Q: What does DFT (r2SCAN) give for B2FeTi2 in Cmmm?
A: The total magnetic moment is 0.00 μB/formula unit.

Task: estimate the DFT (r2SCAN) result for FOV in Pna21.
Answer: total magnetic moment 2.00 μB/formula unit

Q: What does optPBE-vdW give for NiPd4 in I4/m?
A: The total magnetic moment is 2.22 μB/formula unit.

Q: What does DFT (r2SCAN) give for O4PbSi in I41/amd?
A: The total magnetic moment is 0.00 μB/formula unit.

Task: estimate the DFT (r2SCAN) result for W2Mo5Co in Pmmm (remark: another spin order may be lower).
Answer: total magnetic moment 2.28 μB/formula unit

Q: What does DFT (r2SCAN) give for BaPd5 in P6/mmm?
A: The total magnetic moment is 0.00 μB/formula unit.

Q: What does revPBE+D3 give for GdPt2 in Fd-3m (remark: in its own antiferromagnetic order)?
A: The total magnetic moment is 0.00 μB/formula unit.

Q: What does r2SCAN+rVV10 give for Ag2CaTe2 in Pnma?
A: The total magnetic moment is 0.00 μB/formula unit.

Task: estimate the hybrid DFT (HSE06) result for CrRbS2 in R3m (remark: another spin order may be lower).
Answer: total magnetic moment 3.0 μB/formula unit

Q: What does r2SCAN+U give for GeMoO4 in C2/m?
A: The total magnetic moment is 0.00 μB/formula unit.

Q: What does hybrid DFT (HSE06) give for Tl3InO6 in Ia-3?
A: The total magnetic moment is 0.00 μB/formula unit.

Q: What does DFT (r2SCAN) give for BRh3 in Imm2?
A: The total magnetic moment is 0.8 μB/formula unit.

Task: estimate the r2SCAN+rVV10 result for As4Si3 in P-43m.
Answer: total magnetic moment 0.00 μB/formula unit

Task: estimate the SCAN+rVV10 result for AlMnNiRu in F-43m.
Answer: total magnetic moment 4.04 μB/formula unit

Task: estimate the hybrid DFT (HSE06) result for CrF6KPd in F-43m.
Answer: total magnetic moment 5.00 μB/formula unit

Task: estimate the r2SCAN+D4 result for NbTeSe in Pmmn.
Answer: total magnetic moment 0.00 μB/formula unit

Q: What does DFT (r2SCAN) give for SrLaGe in Pnma (remark: the magnetic order is undecided)?
A: The total magnetic moment is 0.4 μB/formula unit.

Q: What does DFT (PBEsol) give for GdIr4Mg in F-43m?
A: The total magnetic moment is 6.92 μB/formula unit.

Q: What does r2SCAN+D4 give for wurtsalt ZnZrN2 in P3m1?
A: The total magnetic moment is 0.00 μB/formula unit.

Task: estimate the HSEsol result for Sn2MnTe4 in C2/m (remark: other calculations of this phase find no net moment).
Answer: total magnetic moment 3.94 μB/formula unit

Task: estimate the DFT (r2SCAN) result for UFe8Al4 in I4/mmm.
Answer: total magnetic moment 15.82 μB/formula unit

Task: estimate the DFT (PBE) result for CaCo5Ni5Ta in Cmm2 (remark: another spin order may be lower).
Answer: total magnetic moment 7.65 μB/formula unit

Task: estimate the DFT (r2SCAN) result for CCa4O6 in P-3.
Answer: total magnetic moment 0.00 μB/formula unit

Task: estimate the DFT (r2SCAN) result for Ba3O6Se in C2/m.
Answer: total magnetic moment 0.00 μB/formula unit

Task: estimate the r2SCAN+D4 result for olivine LiMnO4P (remark: in its own antiferromagnetic order).
Answer: total magnetic moment 0.00 μB/formula unit

Task: estimate the PBEsol+SOC result for Cl2Cr in Cmc21 (remark: not the ground state).
Answer: total magnetic moment 4.00 μB/formula unit

Task: estimate the DFT (r2SCAN) result for MgTi4Co5 in R-3m.
Answer: total magnetic moment 3.02 μB/formula unit

Task: estimate the r2SCAN+rVV10 result for Hf4CoZn in P4/mmm (remark: another spin order may be lower).
Answer: total magnetic moment 0.84 μB/formula unit

Q: What does r2SCAN+rVV10 give for KTl5S3 in P31m?
A: The total magnetic moment is 0.00 μB/formula unit.

Task: estimate the r2SCAN+rVV10 result for Ca4O5Sn in I4/m.
Answer: total magnetic moment 0.00 μB/formula unit

Task: estimate the hybrid DFT (HSE06) result for O3SiV in C2/c (remark: not the ground state).
Answer: total magnetic moment 3.0 μB/formula unit

Task: estimate the DFT (r2SCAN) result for AgAu3Pd2 in Amm2.
Answer: total magnetic moment 0.00 μB/formula unit